First-principles data

Within r2SCAN, WMgB$_4$ (space group P6/mmm, hexagonal) is found to have a magnetic moment of 0.00 μB per formula unit.
SnHgTl$_2$Se$_4$ (space group I-42m, tetragonal) was studied in r2SCAN+rVV10, where its magnetic moment equals 0.00 μB per formula unit.
Within r2SCAN+rVV10, U2PtC2 (space group I4/mmm) is found to have a magnetic moment of 3.1 μB per formula unit.
Al$_2$CoPt$_2$ (space group I4/mmm, tetragonal) was studied in HSE06 (remark: other calculations of this phase find no net moment), where its magnetic moment equals 2.43 μB per formula unit.
Within r2SCAN, WHf$_2$C$_3$ (space group C2/m, monoclinic) is found to have a magnetic moment of 0.00 μB per formula unit.
Within HSE06, PdGe$_3$O$_8$ (space group Cmmm, orthorhombic) is found to have a magnetic moment of 0.00 μB per formula unit.
TcLa$_7$Br$_{12}$ (space group R-3, rhombohedral) was studied in r2SCAN+rVV10, where its magnetic moment equals 0.00 μB per formula unit.
Within r2SCAN, Zr$_4$MgC$_3$ (space group P6$_3$/mmc, hexagonal) is found to have a magnetic moment of 0.00 μB per formula unit.
Within r2SCAN, Ta$_5$LaN$_4$ (space group I-4m2, tetragonal) is found to have a magnetic moment of 0.00 μB per formula unit.
Cd$_2$Hg$_2$LaCs (space group P6$_3$/mmc, hexagonal) was studied in r2SCAN, where its magnetic moment equals 0.00 μB per formula unit.
ScIrMo2O8 (space group Immm) was studied in r2SCAN+U, where its magnetic moment equals 0.00 μB per formula unit.
Within r2SCAN, Cu$_{17}$Sc$_2$ (space group P6$_3$/mmc, hexagonal) is found to have a magnetic moment of 0.00 μB per formula unit.
Within PBEsol, TiFe4S4 (space group I4/m) (remark: another spin order may be lower) is found to have a magnetic moment of 4.73 μB per formula unit.
Within r2SCAN+rVV10, Ru$_2$Nb$_4$C (space group P4/mmm, tetragonal) is found to have a magnetic moment of 0.00 μB per formula unit.
Mg2AlSi2N5 (space group Cc) was studied in r2SCAN, where its magnetic moment equals 0.00 μB per formula unit.
CsSbTe$_3$ (space group P2$_1$/c, monoclinic) was studied in r2SCAN+rVV10, where its magnetic moment equals 0.00 μB per formula unit.
Within r2SCAN, Sr3GeO4 (space group P21/m) is found to have a magnetic moment of 0.00 μB per formula unit.
Within optB88-vdW, L10 NiFe (space group P4/mmm) is found to have a magnetic moment of 3.19 μB per formula unit.
HgCuPu (space group P-62m, hexagonal) was studied in r2SCAN, where its magnetic moment equals 0.00 μB per formula unit.
SO$_2$F$_2$ (space group P4$_1$2$_1$2, tetragonal) was studied in r2SCAN+D4, where its magnetic moment equals 0.00 μB per formula unit.
CaLa2FeO6 (space group R-3) was studied in rSCAN (remark: another spin order may be lower), where its magnetic moment equals 4.00 μB per formula unit.
Within r2SCAN+D4, B2H5Cl (space group P21/m) is found to have a magnetic moment of 0.00 μB per formula unit.
Within PBEsol, GaCo$_4$Fe$_3$ (space group P4/mmm, tetragonal) is found to have a magnetic moment of 14.13 μB per formula unit.
Within r2SCAN, MgCa$_2$C$_6$ (space group Cmce, orthorhombic) is found to have a magnetic moment of 0.00 μB per formula unit.
Within r2SCAN, Al$_2$Co$_5$Mo (space group R-3m, rhombohedral) (remark: doubtful; another spin order may be lower) is found to have a magnetic moment of 8.17 μB per formula unit.
Within r2SCAN+rVV10, NiSe$_4$S$_2$Br$_2$ (space group P-1, triclinic) is found to have a magnetic moment of 0.00 μB per formula unit.
Eu2NH2 (space group P-3m1) was studied in r2SCAN (remark: the magnetic order is undecided), where its magnetic moment equals 0.00 μB per formula unit.
Within r2SCAN, Co5Ni (space group P-62m) is found to have a magnetic moment of 9.50 μB per formula unit.
PdNi$_3$Pt$_4$Mg (space group Fmm2, orthorhombic) was studied in HSE06 (remark: another spin order may be lower), where its magnetic moment equals 4.16 μB per formula unit.
PtSiSb (space group Pbca, orthorhombic) was studied in r2SCAN, where its magnetic moment equals 0.00 μB per formula unit.
Ta$_6$Ca$_4$O$_{19}$ (space group I23, cubic) was studied in r2SCAN+rVV10, where its magnetic moment equals 0.00 μB per formula unit.
Within r2SCAN+rVV10, Hg3BeSe4 (space group I-42m) is found to have a magnetic moment of 0.00 μB per formula unit.